{"compound": "cubic TiNiSn (100) grown on tetragonal BaWO4 (001)", "method": "r2SCAN+rVV10 with HSE06 band edges", "valence band lineup (TiNiSn measured from BaWO4) [eV]": 4.38, "conduction band lineup (TiNiSn measured from BaWO4) [eV]": -1.24}
{"compound": "trigonal Ga4P3Sb", "space_group": "#156", "method": "PBE0-1/3", "calculated lowest direct bandgap [eV]": 1.448}
{"compound": "Li2Ba2SbAs", "space_group": "P-6m2", "system": "Fe on Li's site, site 1d at 1/3 2/3 0.5, in the growth that favours it most", "method": "r2SCAN+rVV10 with HSE06 band edges", "defect formation energy E^f for a mid-gap Fermi level [eV]": 1.15}
{"compound": "Ba2Ag3Al5", "space_group": "Ibam", "method": "r2SCAN meta-GGA", "reflectance at a wavelength of 450 nm [%]": 49, "reflectance at a wavelength of 550 nm [%]": 51, "reflectance at a wavelength of 633 nm [%]": 60, "reflectance at a wavelength of 650 nm [%]": 61}
{"compound": "MoB–c-BN (110) interface", "method": "r2SCAN meta-GGA", "interfacial energy σ [J/m²]": 4.10}
{"compound": "monoclinic AgAuCu2Ga4O8", "space_group": "#12", "method": "DFT (PBEsol)", "hole effective mass mh* harmonically averaged over directions [m0]": 0.789, "GH [GPa]": 59.89, "Young's modulus E in the Hill approximation [GPa]": 160.3, "largest normal-mode wavenumber at the simulation cell's Brillouin-zone center [cm-1]": 694.3, "alloy formation enthalpy from the R-3m parent compounds AgAu3Ga4O8 and Cu3AgGa4O8 [meV per atom]": 1.486, "Poisson's ratio from the Hill-averaged bulk and shear moduli": 0.338}
{"compound": "orthorhombic CaMgZn", "space_group": "#62", "method": "r2SCAN meta-GGA", "bulk modulus K [GPa]": 38}
{"compound": "triclinic C19H13N3", "space_group": "#2", "method": "r2SCAN+rVV10", "average QTAIM atomic volume of C [Å³]": 11.8, "average QTAIM atomic volume of H [Å³]": 6.4, "average QTAIM atomic volume of N [Å³]": 12.7}